We ran r2SCAN meta-GGA on Pb2ZrTiO6 (Cm) (biaxially strained by -3% in the (010) plane) (remark: without LO-TO splitting) and found that its highest phonon wavenumber at q = 0 (without LO–TO splitting) is 794 cm-1.